| Crystal | Space group | System | Theory | Calculated band-gap energy (incl. SOC) [eV] | Calculated min. direct gap [eV] | Calculated band gap bowing parameter [eV] |
|---|---|---|---|---|---|---|
| WTe0.733Se1.267 | P63/mmc | random alloy | HSE06 | 1.35 | 1.80 | -0.01 |